DFT results

Task: estimate the PET-OMat-S (machine-learned potential) result for ordered Sr2CaSn0.5Ge0.5S4 in C2/m.
Answer: lowest zone-center optical phonon frequency (negative if imaginary) -71.74 1/cm

Task: estimate the r2SCAN result for NaTmSe2 in R-3m.
Answer: density of states within about 0.4 eV of the Fermi energy 0.592 states/eV per atom, spin polarization around the Fermi energy -77.85 % and maximum local spin moment 1.788 μB

Task: estimate the r²SCAN+rVV10 result for Na2TlAgCl6 in R3.
Answer: mean net atomic charge of Na from Bader analysis 0.88 e, mean net atomic charge of Tl from Bader analysis 1.36 e, mean net atomic charge of Ag from Bader analysis 0.67 e and mean net atomic charge of Cl from Bader analysis -0.63 e

Task: estimate the HSE06 result for Li on Zn's site in MgCd2ZnSe4 in I-4.
Answer: (1-/1+) CTL above the VBM 0.32 eV and (1-/1+) CTL below the CBM 1.91 eV

Q: What does r2SCAN give for Ti3In2Ga in Cmmm?
A: The ħω_p is 3.17 eV, the root-mean-square Fermi velocity is 3.68 ×10⁵ m/s, the ρ0 × λ is 19.9 ×10⁻¹⁶ Ω m², the smallest principal plasma frequency is 1.93 eV, the ħω_p (max) is 3.73 eV and the ρλ product along the best axis is 14.2 ×10⁻¹⁶ Ω m².

Task: estimate the HSE06 result for Li2SrZr2N4 in R-3m.
Answer: heat of formation -1.30 eV atom⁻¹

Q: What does r2SCAN give for SrPd3O6 in Cmmm?
A: The density ρ is 6.89 g/cc, the E_hull (compound itself excluded from the hull) is -2 meV atom⁻¹, the cohesive energy is 4.21 eV atom⁻¹ and the DOS at the Fermi level is 0.07 per eV per atom.

Q: What does r²SCAN with spin–orbit coupling give for conduction electrons in karrooite (magnesium dititanate)?
A: The S at carrier concentration 1e+18 cm⁻³ and T = 600 K is -736 uV/K, the S at carrier concentration 1e+19 cm⁻³ and T = 600 K is -537 uV/K, the S at carrier concentration 1e+20 cm⁻³ and T = 600 K is -339 uV/K and the S at carrier concentration 1e+21 cm⁻³ and T = 600 K is -145 uV/K.

Q: What does r2SCAN give for cerium at the silicon position in sodium-silicon-oxygen glass (22.2 at.% Na, 22.2 at.% Si and 55.6 at.% O) (site-mean value, Fermi energy at the valence band edge, chemical potentials set by face-centered cubic cerium and by elemental silicon) (remark: the same calculation in HSE06 failed its lab check; a learned potential made the glass; a lower structure may be missing)?
A: The formation energy in charge state -1 is 2.22 eV.

Q: What does MACE-MPA-0 (machine-learned potential) give for Hf3W3Ge2Si in P-62m (in the Ti3W3Ge2Si lattice)?
A: The lowest zone-center optical phonon frequency (negative if imaginary) is 98.19 1/cm.

Task: estimate the r2SCAN result for MgRh2Sn in P4/mmm.
Answer: mean ε2 over 800–2500 nm (interband only, no Drude term) 30

Task: estimate the HSE06 result for IrSi64 in P-43m.
Answer: calculated energy gap 0.00 eV